crystal & space group & system & method & (1+/0) donor level above the valence band [eV] & donor ionization energy (1+/0) [eV] \\
\hline
BaCaZnP2 & Cmc21 & O on P's site, site 4a at 0 0.45 0.51 & DFT-HSE06 & 1.18 & 0.02 \\